intermetallic Ti2WAl2 (C2/m), -2.4% (001) biaxial strain / PBEsol+DMFT / long-time d-shell moment in the paramagnet (maximum over sites) 0.092 μ_B / largest equal-time local magnetic moment of any d shell 1.630 μ_B / m*/m_band 1.129